Simulation summary

Crystal  Space group  Method  Result
AgMgZnF₅  C2/c  DFT-r2SCAN  unit-cell volume (Z = 4) 420.8 Å³
Lu₂Co₉Ge₈  P6/mmm  DFT-r2SCAN  unit cell volume (Z = 1) 252.3 Å³
Co₂NiAg  P2₁/m  PET-OMat-S (machine-learned potential)  unit cell volume (Z = 2) 101.0 Å³; volume per atom 12.62 Å³
AuInPtSn  F4̄3m  DFT-PBE  unit cell volume (Z = 4) 324.5 Å³
CdI2-type calcium diiodide  P3̄m1  r2SCAN+D3(BJ)-ATM  cell volume (3 atoms) 122.3 Å³; volume per atom 40.76 Å³
Hf₂PtSi₃  Fmmm  PET-OMat-S (machine-learned potential)  cell volume V 805.2 Å³; number of atoms in the cell 48; volume per atom 16.78 Å³
Sr₂CaSbBr₂Cl  P4/mmm  r2SCAN+D4  unit cell volume (7 atoms) 245.0 Å³; volume per atom 35.00 Å³
KNaNiF₄  I4mm  DFT-PBEsol  volume of the unit cell 192.2 Å³; number of formula units Z 2
Zn3N2  R-3c  N12  volume of the unit cell (hexagonal axes, 30 atoms) 334.1 Å³; volume per atom 11.14 Å³
RbCaBr2I  Pmma  DFT-PBE  volume of the conventional unit cell (Z = 2) 409.8 Å³
AgIn  R-3m  PET-MAD-S 1.6 (machine-learned potential)  volume of the unit cell (hexagonal axes) 123.4 Å³; number of atoms in the cell 6
dicalcium stannate (Ca₂SnO₄)  Fddd  SG4  cell volume (Z = 8) 851.9 Å³
Pb₃Si₃P₈  Pm  DFT-PBE  unit-cell volume (14 atoms) 355.2 Å³; volume per atom 25.37 Å³
AuCu₂GaTe₄  Amm2  DFT-PBEsol  volume of the unit cell 426.0 Å³; number of atoms in the cell 16; volume per atom 26.63 Å³
KLaBiSb3O11  P23  r2SCAN+U  volume of the conventional unit cell (68 atoms) 901.0 Å³
Mn₄O₄(HF)₂(H₅O₂)(OH)₄F₅  P1̄  r2SCAN+rVV10  volume of the conventional unit cell 283.5 Å³; number of formula units Z 1
quaternary Heusler MnCoNiSn  -  DFT-r2SCAN  volume of the conventional unit cell (16 atoms) 220.0 Å³; volume per atom 13.75 Å³
ordered Ge₁.₅Sn₁.₅Pb  C2  SevenNet-l3i5 (machine-learned potential)  conventional cell volume 531.9 Å³; number of atoms in the cell 16; volume per atom 33.24 Å³
Fe₂NiAu  P4/mmm  DFT-r2SCAN  volume of the conventional unit cell 52.16 Å³; number of atoms in the cell 4
cubic barium difluoride  Fm3̄m  PBE0  unit cell volume 238.8 Å³; number of formula units Z 4
BaHgF2Cl2  R-3m  PBE+D3(BJ)  unit cell volume (hexagonal axes) 462.0 Å³; number of atoms in the cell 18
Sc₂PdAl₃  R3̄m  DFT-r2SCAN  cell volume (hexagonal axes) 314.1 Å³; number of formula units Z 3
orthorhombic LaYO3  Pnma  r2SCAN+D3(BJ)-ATM  unit cell volume 303.5 Å³; number of formula units Z 4; volume per atom 15.18 Å³
YCo₄Ni  P6̄m2  DFT-PBE  volume of the conventional unit cell (Z = 1) 82.30 Å³
SmNiO3  Pnma  PBE+U  volume of the conventional unit cell 227.2 Å³; number of atoms in the cell 20; volume per atom 11.36 Å³
TaRhAl2  P4/mmm  DFT-r2SCAN  unit-cell volume (Z = 1) 60.46 Å³
MgZr₃O  Pm3̄m  DFT-r2SCAN  unit-cell volume (5 atoms) 91.45 Å³
Pb₄SeS₃  R3̄m  DFT-r2SCAN  volume of the unit cell (hexagonal axes) 656.4 Å³; number of formula units Z 3
K₃Cu₃P₂  R3̄m  DFT-HSE06  unit cell volume (hexagonal axes, 24 atoms) 572.9 Å³
BaGa(PO₄)₂  P3̄  DFT-r2SCAN  conventional cell volume (Z = 1) 159.0 Å³
MnSbO₄  Pbcn  r2SCAN+U  unit cell volume 267.4 Å³; number of atoms in the cell 24; volume per atom 11.14 Å³
Na₂LiNpS₄  P2/m  DFT-r2SCAN  conventional cell volume 170.2 Å³; number of formula units Z 1; volume per atom 21.27 Å³